First-principles data

HSE06 run on TaRhCo (P63/mmc) finished: electronic density of states near the Fermi level (within about 0.2 eV) = 0.669 states/eV per atom
SOGGA run on (100) Ti4CrGa3 surface (I4/mmm), 10.7 Å film finished: electronic density of states near the Fermi level (within about 0.2 eV) = 0.841 states/eV per atom